Simulation summary

r²SCAN, with independent particles gives intermetallic Mn2CoSn3 (Cmmm) a film's extinction coefficient k at 365 nm of 2.17 and a film's refractive index n at 365 nm of 2.30. r²SCAN, with independent particles predicts that Rh6In2Si (rhodium indium silicide) (Fm-3m) has a film's extinction coefficient k at 365 nm of 2.49 and a film's refractive index n at 365 nm of 1.90.